Calculated properties

Im-3m Fe(110) on Pm-3m K3AuO(110); r²SCAN+rVV10; shortest film–substrate distance 3.08 angstrom; potential step due to the interface dipole 2.85 eV
C7H7ClCuNO2 [P21/c]; r²SCAN+rVV10; Pugh's ductility index (B/G) 2.47; speed of longitudinal sound waves 3.78 km/s; shear-wave speed cs 1.94 km/s; Debye velocity 2.17 km/s; θD 302 K; κL,min 0.93 W m-1 K-1
TlSb3F18 [P-3]; r²SCAN+rVV10; average vibrational frequency of the thallium atoms 117 cm-1; average vibrational frequency of the antimony atoms 240 cm-1; average vibrational frequency of the fluorine atoms 322 cm-1
Ho2Fe3Si5 [P4/mnc]; r2SCAN; ρ_calc 7.34 g/cm3; signed distance to the hull of all other phases (positive above) -11 meV/atom; N(EF) 0.30 per eV per atom
MgMoO4 [I41/amd], electrons; r²SCAN with spin–orbit coupling; absolute Seebeck coefficient S(T = 600 K) at doping level N = 1e+18 cm⁻³ -692 μV/K; absolute Seebeck coefficient S(T = 600 K) at doping level N = 1e+19 cm⁻³ -495 μV/K; absolute Seebeck coefficient S(T = 600 K) at doping level N = 1e+20 cm⁻³ -304 μV/K; absolute Seebeck coefficient S(T = 600 K) at doping level N = 1e+21 cm⁻³ -152 μV/K
Y8CSe3S3 [R-3m]; r2SCAN; incompressibility 82 GPa
Zn3PI3 [Pm], -3.6% uniaxial strain along [100], other dimensions held; HSE06; calculated lowest direct band-gap energy E_dir 3.030 eV
Sc3Hf4NbN8 [R-3m]; r2SCAN; V/N 11.4 A^3/atom
VFe2Zn [Fm-3m]; r2SCAN; V-3d N(EF) per eV per V atom 0.78; Fe-3d N(EF) per eV per Fe atom 1.83; Zn-3d N(EF) per eV per Zn atom 0.036
CaMgAl [Amm2]; r2SCAN; average net Bader charge per Ca atom 1.27 e; average net Bader charge per Mg atom 0.76 e; average net Bader charge per Al atom -1.96 e
V4GaGeC2 [P-6m2]; PET-OMat-S (machine-learned potential); V/N 12.0 A^3/atom
ScZr2AlN [P4/mmm]; r2SCAN; mean interband ε″ (800–2500 nm) 19
HgGa4As4Se [R3m], self-trapped electron; r²SCAN+rVV10 (remark: no self-trapped carrier was found); self-trapping energy 0.00 eV
NiCu4Zn3 [C2/m]; r2SCAN; Ni-site Vzz 1.46 ×10²¹ V/m²; asymmetry parameter of the electric field gradient at Ni 0.77; Ni NQCC (absolute value) 5.70 MHz; frequency of the uppermost Ni NQR line 3.12 MHz
MgW0.5Mo0.5O4 [P2/c], random alloy; HSE06; calculated band gap in the presence of spin-orbit coupling 4.19 eV; calculated lowest direct bandgap 4.21 eV; calculated band-gap bowing 0.91 eV
Se [C2/c]; r²SCAN+D3(BJ) (remark: doubtful: it relaxed to a cell whose proportions differ from the given one's by over 8%); harmonic average of the effective mass of holes over crystal directions 0.507 mₑ; vs experiment: Se (trigonal, P3121): hole mass = 1.4 m_e (density-of-states)